compound & symmetry & functional & long-wave birefringence by independent particles & long-wave refractive index by independent particles \\
\hline
rhombohedral Mg2 Se1 Te1 & No. 160 & r²SCAN+rVV10 with independent particles and HSE06's gap, at long wavelengths & 0.007 & 2.20 \\